Calculated properties

AlHf2 in P6_3/mmc, No. 194 by r²SCAN -> theoretical band gap 0.00 eV
MoO4W in P-1, No. 2 by HSEsol -> theoretical band gap 0.39 eV